Computed values

Calculations on a Be/3C-SiC(110) Schottky junction with r2SCAN with HSE06 band edges (remark: this method failed its lab check) yield an n-type SBH of 0.19 eV and a p-type SBH of 2.03 eV. Calculations on interstitial Cl at the MoSi2(110)/Si(001) interface (impurity sheet density 1.12×10¹⁴ cm⁻²) with r²SCAN (remark: another sort of site lies lower; an idealized interface; this method failed its lab check) yield an electron Schottky barrier height of 0.66 eV and a p-type SBH of 0.12 eV. Calculations on I4/m Zr5Te4(110) on Fm-3m CaO(100) with r2SCAN+rVV10 with HSE06 band edges (remark: this method failed a lab check: a barrier's change between two metals on one substrate) yield an n-type SBH of 1.64 eV and a p-type SBH of 3.67 eV. Calculations on cubic Ti3AlC(111) on top of cubic Si(111) with r2SCAN+rVV10 with HSE06 band edges (remark: this method failed a lab check: a barrier's change between two metals on one substrate) yield an n-type SBH of 0.46 eV and a p-type SBH of 0.66 eV. With r2SCAN with HSE06 band edges, we obtain for a Nb3Sb/c-BN(001) Schottky junction (remark: this method failed its lab check) an n-type SBH of 3.29 eV and a p-type SBH of 2.49 eV. With r2SCAN+rVV10 with HSE06 band edges, we obtain for an Ag(111)/BaO-terminated BaZrO3(001) (cubic perovskite type) stack an n-type SBH of 2.53 eV. Calculations on a HfSi2/SiGe(001) Schottky junction with r2SCAN with HSE06 band edges yield an n-type SBH of 0.730 eV and a p-type SBH of 0.304 eV. Calculations on a NiAl(110)/YF3(010) (β-YF3 type) stack with r2SCAN+rVV10 with HSE06 band edges yield an n-type SBH of 3.37 eV. Calculations on a CuAl/c-BN(110) Schottky junction with r2SCAN with HSE06 band edges (remark: this method failed its lab check) yield an n-type SBH of 2.70 eV and a p-type SBH of 3.08 eV. Calculations on cubic ThRh3(110) on top of orthorhombic LaYO3(100) with r2SCAN+rVV10 with HSE06 band edges (remark: this method failed a lab check: a barrier's change between two metals on one substrate) yield an n-type SBH of 2.83 eV and a p-type SBH of 3.52 eV. Calculations on amorphous Be0.8La0.2O0.67N0.29 on 4H-SiC with r2SCAN with hybrid band edges (remark: a learned potential made the glass; this method failed a lab check: barrier for electrons) yield a conduction band offset (barrier for electrons) of 0.825 eV. With r2SCAN+rVV10 with HSE06 band edges, we obtain for W(110) [Im-3m] on top of hexagonal AlN(11-20) (remark: this method failed a lab check: a barrier's change between two metals on one substrate) an n-type SBH of 2.50 eV and a p-type SBH of 3.14 eV.